Simulation summary

VCo (space group Pm-3m) by LAK -> magnetic moment 1.98 μB/formula unit
BeThN (space group Cmcm) by DFT-r2SCAN -> magnetic moment 0.00 μB/formula unit
YV6W (space group Pmmn) by DFT-r2SCAN (remark: the magnetic order is undecided) -> magnetic moment 0.02 μB/formula unit
NiIr3 (space group P4/mmm) by DFT-r2SCAN -> magnetic moment 0.38 μB/formula unit